Calculated properties

Task: estimate the RPBE result for monoclinic CrMoAl8 (C2/m, no. 12) (remark: another spin order may be lower).
Answer: magnetic moment 0.79 μB per formula unit

Task: estimate the r²SCAN result for TiNiGe (Pnma).
Answer: magnetic moment 0.00 μB per formula unit

Task: estimate the PBE+U result for cubic SrRuO3 (Pm-3m, no. 221) (remark: not the ground state).
Answer: magnetic moment 2.09 μB per formula unit

Task: estimate the r2SCAN+rVV10 result for trigonal RuTcI6 (P-31m, no. 162).
Answer: magnetic moment 0.00 μB per formula unit

Task: estimate the r2SCAN+rVV10 result for trigonal NaSnSbTe3 (P3m1, no. 156).
Answer: magnetic moment 0.00 μB per formula unit

Task: estimate the r²SCAN result for Au4In2AlSn3 (P3m1).
Answer: magnetic moment 0.00 μB per formula unit

Q: What does PBE give for rhombohedral Ta5Os2Cu (R-3m, no. 166)?
A: The magnetic moment is 0.00 μB per formula unit.

Q: What does HSE06+D3 give for inverse spinel NiFe2O4 (Imma, no. 74) (remark: D3 may have made this false)?
A: The magnetic moment is 2.00 μB per formula unit.

Q: What does r²SCAN give for orthorhombic Li2CaTiO4 (Pnma, no. 62)?
A: The magnetic moment is 0.00 μB per formula unit.

Q: What does r²SCAN give for cubic La3MgCo (Pm-3m, no. 221)?
A: The magnetic moment is 0.00 μB per formula unit.

Q: What does r²SCAN give for tetragonal Mg3Rh4Hg2H (I4/mmm, no. 139)?
A: The magnetic moment is 0.00 μB per formula unit.

Q: What does r²SCAN give for tetragonal TiNb4Cu (P4/nmm, no. 129)?
A: The magnetic moment is 0.00 μB per formula unit.

Q: What does r²SCAN give for orthorhombic ErScC4 (Pmmm, no. 47) (remark: another spin order may be lower)?
A: The magnetic moment is 2.82 μB per formula unit.

Task: estimate the r2SCAN+rVV10 result for cubic ScTaRu2 (Fm-3m, no. 225).
Answer: magnetic moment 0.00 μB per formula unit

Task: estimate the r²SCAN result for monoclinic K2HfZr3O9 (P21/m, no. 11).
Answer: magnetic moment 0.00 μB per formula unit

Q: What does r²SCAN give for cubic FeCoAlSi (F-43m, no. 216)?
A: The magnetic moment is 0.00 μB per formula unit.

Task: estimate the r2SCAN+rVV10 result for MnSeF (P3m1).
Answer: magnetic moment 4.00 μB per formula unit

Task: estimate the r²SCAN result for orthorhombic Ni5Pd12Zn (Cmmm, no. 65) (remark: the magnetic order is undecided).
Answer: magnetic moment 7.96 μB per formula unit

Q: What does optB86b-vdW give for 1T-HfS2 (P-3m1)?
A: The magnetic moment is 0.00 μB per formula unit.

Q: What does r²SCAN give for AgCo3CrSe5 (Pm)?
A: The magnetic moment is 0.00 μB per formula unit.

Q: What does HSE06 give for cubic Na3TaO4 (P-43n, no. 218)?
A: The magnetic moment is 0.00 μB per formula unit.

Task: estimate the r²SCAN result for hexagonal Fe2SbTe (P-6m2, no. 187) (remark: other calculations of this phase find no net moment).
Answer: magnetic moment 3.53 μB per formula unit

Task: estimate the r²SCAN result for tetragonal MgFePt2 (P4/mmm, no. 123).
Answer: magnetic moment 0.00 μB per formula unit

Q: What does r²SCAN give for LaPN2 (C2/c)?
A: The magnetic moment is 0.00 μB per formula unit.